DFT results

[r²SCAN] KEuP3O9 in P-6c2: field gradient Vzz (K) = 0.99 ×10²¹ V/m², field gradient's asymmetry (K) = 0.00, quadrupole coupling size (K) = 1.45 MHz, highest NQR line (K) = 0.724 MHz, field gradient Vzz (Eu) = 0.44 ×10²¹ V/m², field gradient's asymmetry (Eu) = 0.00
[r²SCAN] orthorhombic Ti2Ni5Pt in Pbam, #55: interband ε2 (0.5 eV) = 3.5, interband ε2 (0.75 eV) = 11, interband ε2 (1 eV) = 30, interband ε2 (1.25 eV) = 47, interband ε2 (1.5 eV) = 45, interband ε2 (2 eV) = 48
[r2SCAN+D3(BJ)-ATM] LaBiSc2O6 in R3: static dielectric constant = 43.4
[r2SCAN+rVV10] rhombohedral Ba4ZrTi3(BO3)8 in R-3c, #167: density = 4.29 g/cm³, energy above competing phases = 10 meV/atom, cohesive energy = 6.83 eV/atom
[r2SCAN+rVV10] andalusite-structured Al2SiO5(001)/Ir(111) interface: spacing = 2.02 Å
[r²SCAN] V4CrPt5 in P4/mmm: electrons per atom (filled shells, V 3d) = 3.9, band centre from the Fermi level (filled shells, V 3d) = -1.91 eV, electrons per atom (filled shells, Cr 3d) = 5.0, band centre from the Fermi level (filled shells, Cr 3d) = -1.91 eV, electrons per atom (filled shells, Pt 5d) = 8.9, band centre from the Fermi level (filled shells, Pt 5d) = -4.27 eV
[HSE06+BSE] monoclinic SrZn2Cl6 in C2/m, #12: binding energy of the lowest direct exciton = 1.136 eV, energy of the lowest bright exciton = 4.877 eV, refractive index at 589 nm with excitons = 1.835
[r2SCAN+U] monoclinic MnV3O8 in C2, #5: electron mass (at 10° from c) = 9.6 m_e, electron mass (at 10° from a) = 22 m_e, electron mass (along b) = 32 m_e
[r²SCAN] orthorhombic BaIrIn4 in Pmma, #51: electrons per atom (filled shells, Ba 5p) = 5.9, band centre from the Fermi level (filled shells, Ba 5p) = -13.71 eV, electrons per atom (filled shells, Ir 5d) = 8.2, band centre from the Fermi level (filled shells, Ir 5d) = -2.45 eV, electrons per atom (filled shells, In 5s) = 1.2, band centre from the Fermi level (filled shells, In 5s) = -5.41 eV
[r2SCAN with HSE06 band edges] tetragonal SrCu2O2 in I41/amd, #141, vacancy on the O sublattice (V_O) (remark: further charges may be stable): zero phonon line (electron capture at charge +1) = 2.23 eV, relaxation energy (electron capture at charge +1) = 0.45 eV, mean phonon energy (electron capture at charge +1) = 28 meV, classical barrier to nonradiative capture (electron capture at charge +1) = 1.75 eV, emission peak if radiative (electron capture at charge +1) = 1.78 eV, emission width at 300 K (electron capture at charge +1) = 0.38 eV
[r²SCAN] orthorhombic Fe3Co2Ir3 in Pmmm, #47: net magnetic moment = 1.98 μB per atom
[SCAN+rVV10] orthorhombic CaMg in Cmmm, #65: density of states within about 0.4 eV of the Fermi level = 0.785 states/eV per atom